First-principles data

Crystal  Symmetry  Functional  Volume of the conventional unit cell [Å³]  Number of formula units Z  Volume per atom [Å³]
Ca5VO6  C2/m, monoclinic  r2SCAN+U  313.2  2  13.05